1. orthorhombic zinc germanium dinitride, Ge 3d core level, reference: germanium, in space group 227: r²SCAN core-level binding energy referenced to the VBM 28.86 eV, core-level ΔEb -0.50 eV, initial-state BE shift -1.14 eV, BE shift due to core-hole screening 0.64 eV
2. calcite (calcium carbonate), O 1s core level: HSE06 core-level binding energy referenced to the VBM 528.35 eV
3. AgTaP2O8 (C2/m, No. 12), P 2p core level, reference: CoP, in space group 62: r²SCAN core-level binding energy referenced to the VBM 132.35 eV, core-level ΔEb 2.85 eV, initial-state BE shift 0.23 eV, BE shift due to core-hole screening 2.62 eV
4. rhombohedral arsenic(III) telluride, As 3d core level, reference: arsenic, in space group 166: r²SCAN core-level binding energy referenced to the VBM 41.63 eV, core-level ΔEb -0.07 eV, initial-state BE shift 0.06 eV, BE shift due to core-hole screening -0.13 eV
5. alpha-beryllia, O 1s core level, reference: IrO2, in space group 136: r²SCAN core-level binding energy referenced to the VBM 528.83 eV, core-level ΔEb -1.17 eV, initial-state BE shift -4.17 eV, BE shift due to core-hole screening 3.00 eV
6. shcherbinaite (vanadia), O 1s core level, reference: IrO2, in space group 136: r²SCAN core-level binding energy referenced to the VBM 527.92 eV, core-level ΔEb -2.08 eV, initial-state BE shift -3.00 eV, BE shift due to core-hole screening 0.93 eV
7. zinc tin antimonide (ZnSnSb2) (I-42d, No. 122), Zn 2p core level, reference: zinc, in space group 194: r²SCAN core-level binding energy referenced to the VBM 1021.79 eV, core-level ΔEb -0.01 eV, initial-state BE shift -0.46 eV, BE shift due to core-hole screening 0.45 eV
8. K3NpO2F5 (I41/a), K 2p3/2 core level: HSE06 core-level binding energy referenced to the VBM 289.09 eV
9. gamma-bismuth pyrostannate, Sn 3d5/2 core level: HSE06 core-level binding energy referenced to the VBM 481.05 eV
10. orthorhombic bismuth orthotantalate, O 1s core level: HSE06 core-level binding energy referenced to the VBM 526.65 eV
11. V2CaO4 (P21/c, No. 14), O 1s core level, reference: IrO2, in space group 136: r²SCAN core-level binding energy referenced to the VBM 530.11 eV, core-level ΔEb 0.11 eV, initial-state BE shift -0.98 eV, BE shift due to core-hole screening 1.10 eV
12. zinc tungsten oxide (ZnWO4) (P2/c, No. 13), W 4f core level, reference: tungsten, in space group 229: r²SCAN core-level binding energy referenced to the VBM 32.87 eV, core-level ΔEb 1.47 eV, initial-state BE shift 0.04 eV, BE shift due to core-hole screening 1.42 eV
13. ZnLa2O4 (C2/m, No. 12), Zn 2p3/2 core level: HSE06 core-level binding energy referenced to the VBM 1017.02 eV
14. ordered GeSe0.875S0.125 (P-1, No. 2), Se 3d core level, reference: 2H-NbSe2, in space group 194: r²SCAN core-level binding energy referenced to the VBM 53.77 eV, core-level ΔEb 0.67 eV, initial-state BE shift 0.44 eV, BE shift due to core-hole screening 0.23 eV
15. zinc blende aluminium arsenide, Al 2p core level, reference: aluminium, in space group 225: r²SCAN core-level binding energy referenced to the VBM 72.66 eV, core-level ΔEb -0.04 eV, initial-state BE shift -0.69 eV, BE shift due to core-hole screening 0.65 eV
16. O1-nickel(IV) oxide, O 1s core level: HSE06 core-level binding energy referenced to the VBM 526.83 eV
17. ordered W0.875Mo0.125Se2 (P-6m2, No. 187), Se 3d5/2 core level: HSE06 core-level binding energy referenced to the VBM 53.46 eV
18. AlHg2AgSe4 (I-42m, No. 121), Al 2p core level, reference: aluminium, in space group 225: r²SCAN core-level binding energy referenced to the VBM 73.20 eV, core-level ΔEb 0.50 eV, initial-state BE shift -0.24 eV, BE shift due to core-hole screening 0.74 eV
19. BaAgAs (P63/mmc), As 3d5/2 core level: HSE06 core-level binding energy referenced to the VBM 39.92 eV
20. beta-YDS (C2/m, No. 12), O 1s core level: HSE06 core-level binding energy referenced to the VBM 527.05 eV
21. WBa2O5 (Pnma, No. 62), W 4f core level, reference: tungsten, in space group 229: r²SCAN core-level binding energy referenced to the VBM 33.00 eV, core-level ΔEb 1.60 eV, initial-state BE shift 0.04 eV, BE shift due to core-hole screening 1.56 eV
22. ScY7O12 (C2/c, No. 15), Y 3d core level, reference: yttrium, in space group 194: r²SCAN core-level binding energy referenced to the VBM 154.50 eV, core-level ΔEb -1.30 eV, initial-state BE shift -3.74 eV, BE shift due to core-hole screening 2.44 eV
23. Ag3PS4 (Pmn21), S 2p3/2 core level: HSE06 core-level binding energy referenced to the VBM 161.14 eV
24. VZrF6 (Fm-3m, No. 225), Zr 3d5/2 core level: r2SCAN+U core-level binding energy referenced to the VBM 183.23 eV
25. YInO3 (P63cm), Y 3d5/2 core level: HSE06 core-level binding energy referenced to the VBM 153.16 eV
26. PdSe2 (C2/c), Se 3d core level, reference: 2H-NbSe2, in space group 194: r²SCAN core-level binding energy referenced to the VBM 54.08 eV, core-level ΔEb 0.98 eV, initial-state BE shift 1.07 eV, BE shift due to core-hole screening -0.09 eV
27. caesium hypophosphite (CsH2PO2) (Pnma, No. 62), O 1s core level: HSE06 core-level binding energy referenced to the VBM 527.39 eV
28. Ba2TiSi2O8 (P4bm), Si 2p core level, reference: silicon, in space group 227: r²SCAN core-level binding energy referenced to the VBM 98.99 eV, core-level ΔEb 0.20 eV, initial-state BE shift -1.93 eV, BE shift due to core-hole screening 2.14 eV